Formula & Symmetry & Case & Functional & Remark & Result & experiment \\
\hline
stannite-type Cu$_{2}$ZnSiTe$_{4}$ & - & temperature: 300 & Boltzmann equation in r2SCAN & - & BTE-calculated mean phonon thermal conductivity κ$_{ph}$ at 300 K using the r²SCAN functional 8.60 W m⁻¹ K⁻¹; minimum over directions of the lattice thermal conductivity κ$_{l}$ at 300 K from r2SCAN Boltzmann transport 7.35 W m⁻¹ K⁻¹; κ$_{L}$,max/κ$_{L}$,min at 300 K (r2SCAN, BTE) 1.25; mean phonon Γ/ω at 300 K (r2SCAN BTE) 1.01 %; coherence fraction κ$_{C}$/(κ$_{P}$ + κ$_{C}$) at 300 K from r2SCAN BTE calculations 1.03 % & - \\
orthorhombic germanium selenide & - & -1% [010] uniaxial strain & sX-LDA & - & calculated VBM–CBM gap 1.07 eV & unstrained GeSe (orthorhombic, Pnma): band gap = 1.16 eV \\
Ba$_{3}$NF$_{3}$ & #11 & H interstitial defect (H$_{\mathrm{i}}$) & DD-RSH-CAM & - & transition level ε(1+/1-) measured from the VBM 2.63 eV; transition level ε(1+/1-) measured down from the CBM 0.84 eV & - \\
Pd$_{12}$Zn$_{3}$In & #123 & - & r²SCAN & - & principal component of the electric field gradient at the indium site 0.21 ×10²¹ V/m²; EFG asymmetry (In) 0.00; size of the In NMR quadrupolar coupling C$_{Q}$ 4.00 MHz; highest NQR transition frequency for In 0.666 MHz & - \\
Ba$_{4}$CeV$_{3}$O$_{12}$ & #229 & - & r2SCAN+U & - & calculated VBM–CBM gap 0.84 eV & - \\
Sr3SbI3 & I4132 & - & r²SCAN & - & ρ 4.20 g cm⁻³; energy above the convex hull of competing phases -16 meV atom⁻¹; cohesive energy E$_{c}$ 3.45 eV atom⁻¹ & - \\
Cu$_{2}$Ga$_{2}$Te$_{3}$Se & #5 & - & r2SCAN+rVV10 & - & effective mass of electrons 0.09 m_0 & - \\
Fr2ZnFe(CN)6 & Fm-3m & - & r²SCAN & - & principal component of the electric field gradient at the francium site 0.00 ×10²¹ V/m²; principal component of the electric field gradient at the zinc site 0.00 ×10²¹ V/m²; principal component of the electric field gradient at the iron site 0.00 ×10²¹ V/m²; principal component of the electric field gradient at the carbon site -6.14 ×10²¹ V/m²; EFG asymmetry (C) 0.00; principal component of the electric field gradient at the nitrogen site -5.52 ×10²¹ V/m² & - \\
Ni(IO3)2 & P21 & - & r²SCAN & - & abs(m$_{spin}$) on Ni (SOC) 1.65 Bohr magnetons & - \\
R-3m MoB2(10-14) on Pnma BaSi2O5(100) & - & - & r2SCAN+rVV10 & - & d$_{min}$ (film–substrate) 2.14 Å; interface dipole barrier 2.70 eV & - \\
K$_{2}$ScP$_{2}$S$_{7}$ & #2 & - & r2SCAN+rVV10 & - & elastic stiffness constant C$_{44}$ 4.7 GPa; elastic stiffness constant C$_{55}$ 13.4 GPa; elastic stiffness constant C$_{66}$ 11.1 GPa; elastic stiffness constant C$_{14}$ 1.7 GPa; elastic stiffness constant C$_{15}$ 4.9 GPa; elastic stiffness constant C$_{16}$ 3.6 GPa & - \\
P21/m ZrSe3(001) on Pnma GeS(001) & - & - & r2SCAN+rVV10 with HSE06 band edges & - & valence band lineup (ZrSe$_{3}$ measured from GeS) -0.601 eV; conduction band lineup (ZrSe$_{3}$ measured from GeS) -1.34 eV & - \\
C$_{15}$H$_{13}$BrN$_{2}$O & #4 & - & r2SCAN+rVV10 shifted to the HSE06 gap & - & real part of the refractive index for E ∥ b at 589 nm 1.74; n(589 nm) for E ⊥ bc 1.85; refractive index for 589 nm light polarised parallel to the c-axis 1.96 & - \\
cubic CdSe(110) grown on cubic La$_{2}$Hf$_{2}$O$_{7}$(110) & - & - & r2SCAN+rVV10 with HSE06 band edges & - & valence band lineup (CdSe measured from La$_{2}$Hf$_{2}$O$_{7}$) 1.45 eV; conduction band lineup (CdSe measured from La$_{2}$Hf$_{2}$O$_{7}$) -3.06 eV & - \\
BeCu2BrCl3 & Cm & -2.4% biaxial strain in the (010) plane & r²SCAN & - & lowest Γ-point phonon frequency excluding acoustic modes (imaginary reported as negative) 51.34 cm⁻¹ & - \\
RbHS (rubidium hydrosulfide) & #63 & 6 GPa & AM05 & - & lowest Γ-point phonon frequency excluding acoustic modes (imaginary reported as negative) -29.98 cm⁻¹; mean clamped-ion dielectric constant 3.568; direction-averaged n(0) 1.889 & - \\
Mg3TiO5 & P-1 & - & r²SCAN & - & calculated VBM–CBM gap 3.51 eV & - \\
Rb$_{2}$CsNbO$_{4}$ & #121 & under +1.5% shear between [001] and [100] & r²SCAN & - & effective mass of electrons 0.53 m_0 & - \\
LiCuPdCl$_{6}$ & #102 & - & r2SCAN shifted to the HSE06 gap & - & calculated blueshift of the absorption onset from the bandgap 0.03 eV; energy at which direct absorption first reaches 10 per micrometre 1.79 eV; linear absorption coefficient (direct transitions, 589 nm) 34 per μm; photovoltaic efficiency limit of a 0.5 μm film from direct optical transitions 30.2 % & - \\
Ba$_{2}$Ir & #186 & - & PET-OMat-S (machine-learned potential) & - & enthalpy of formation -0.06 eV atom⁻¹ & - \\
P-4m2 AlInAs2(001) [zincblende (100)] on I-42d ZnSnSb2(100) & - & - & r2SCAN+rVV10 & - & ideal work of separation 0.78 J/m²; d$_{min}$ (film–substrate) 2.52 Å; interface dipole barrier -0.43 eV & - \\
DyMg2Rh3 & P-3m1 & - & r²SCAN & - & line resistivity at 8 nm linewidth and 300 K (square cross-section, r2SCAN) 22.5 μΩ-cm & - \\
La$_{2}$Cu$_{2}$AsO$_{2}$S & #99 & - & r²SCAN & - & enthalpy of formation -2.09 eV atom⁻¹ & - \\
BaAg2GeSe2S2 & C2 & - & r2SCAN and r2SCAN+rVV10 & signs depend on the cell's orientation & r$_{32}$^ion 2.62 pm/V; r$_{12}$^ion -2.15 pm/V; r$_{43}$^ion 2.42 pm/V; r$_{61}$^ion -1.66 pm/V; r$_{41}$^ion -0.62 pm/V; r$_{63}$^ion 0.73 pm/V & - \\
Ag$_{2}$S (silver sulfide) & #63 & H interstitial defect (H$_{\mathrm{i}}$) & r2SCAN, against HSE06's band edges & - & donor ionisation energy (E$_{C}$ − E$_{D}$) 0.56 eV; ionisation energy of the defect's deepest level with respect to the closer band edge 0.56 eV; acceptor ionization energy 1.53 eV; formation energy of interstitial H⁺ with the Fermi level at the valence band maximum 0.43 eV & - \\
ZnGa2Al2 & Ibam & - & r²SCAN & - & imaginary part of the interband dielectric function at 3 eV 12; imaginary part of the interband dielectric function at 5 eV 2.5 & - \\
Ba$_{3}$CdTa$_{2}$O$_{9}$ (barium cadmium tantalate) & #164 & - & GW (G0W0 from r2SCAN) & - & calculated VBM–CBM gap 5.56 eV & - \\
Si$_{0.95}$Zr$_{0.05}$O$_{0.068}$N$_{1.288}$ glass & - & - & r2SCAN+rVV10 & a learned potential made the glass & c$_{v}$ (harmonic, 500 K) 0.900 J/g·K; c$_{v}$ (harmonic, 600 K) 0.966 J/g·K & - \\
CoCrN$_{2}$ & #160 & - & r2SCAN+SOC & - & m$_{orb}$(Cr) for M ∥ c -0.016 Bohr magnetons; orbital moment μ$_{L}$ of Co for spins parallel to the a axis 0.055 Bohr magnetons; orbital moment μ$_{L}$ of Cr for spins parallel to the a axis -0.015 Bohr magnetons & - \\
Mo$_{12}$IrPt$_{3}$ & #202 & - & r²SCAN & - & cell volume per atom 15.5 Å³/atom & - \\
Tl3Bi2CrS6 & C2/m & - & r2SCAN+rVV10 & - & NN Cr–S separation 2.46 Å; NN Bi–S separation 2.79 Å; NN Tl–S separation 3.11 Å & - \\
BaPdTeO$_{6}$ & #149 & F dopant on an O site (F$_{\mathrm{O}}$), in equilibrium with the competing phases the host would decompose into & r2SCAN with HSE06 band edges & - & defect formation energy with E$_{F}$ halfway between the VBM and CBM 0.87 eV & - \\